PET-OMAD-S (machine-learned potential) run on LaRuZn (P-6m2) finished: unit cell volume (3 atoms) = 62.55 Å³
HSE06 hybrid DFT run on KGaZrSe4 (C2/m) finished: volume of the unit cell = 824.3 Å³, number of atoms in the cell = 28
HSEsol+SOC run on TaNb2 (Cmcm) finished: unit cell volume (Z = 4) = 210.6 Å³
r2SCAN+U run on CrTi2O6 (C2/m) finished: conventional cell volume (Z = 2) = 169.4 Å³, volume per atom = 9.410 Å³
r2SCAN meta-GGA run on Al2Ta3C5 (C2/m) finished: unit cell volume = 211.9 Å³, number of formula units Z = 2
DFT-LDA run on ScMnPb (P4/nmm) finished: unit cell volume = 113.5 Å³, number of atoms in the cell = 6
r2SCAN meta-GGA run on Ba4TaNbO9 (P3c1) finished: cell volume = 518.0 Å³, number of formula units Z = 2, volume per atom = 17.27 Å³
DFT (PBEsol) run on La2Pt3NiIn2 (P3m1) finished: unit-cell volume (Z = 1) = 166.7 Å³
SevenNet-l3i5 (machine-learned potential) run on Na4GaCl5 (C2/m) finished: unit-cell volume = 484.8 Å³, number of formula units Z = 2
r2SCAN meta-GGA run on Ca2AlAsO6 (P21/c) finished: unit cell volume (Z = 2) = 201.2 Å³, volume per atom = 10.06 Å³
rev-vdW-DF2 run on WCrO6 (P21/m) finished: volume of the conventional unit cell = 195.3 Å³, number of atoms in the cell = 16
r2SCAN+U run on delafossite CuAlO2 (R-3m) finished: volume of the unit cell (hexagonal axes) = 119.2 Å³, number of atoms in the cell = 12, volume per atom = 9.930 Å³
PET-OMat-S (machine-learned potential) run on Al3InNP3 (Cm) finished: unit cell volume (Z = 2) = 307.9 Å³, volume per atom = 19.25 Å³
PET-MAD-S 1.6+D3(BJ) (machine-learned potential) run on Ca2Mg4AsBi3 (Cm) finished: volume of the conventional unit cell = 555.4 Å³, number of formula units Z = 2, volume per atom = 27.77 Å³
r2SCAN+rVV10 run on Sb3AsO6 (Pc) finished: unit cell volume = 343.6 Å³, number of formula units Z = 2
r2SCAN meta-GGA run on Sc2AuGe2 (P4/mbm) finished: cell volume = 184.7 Å³, number of formula units Z = 2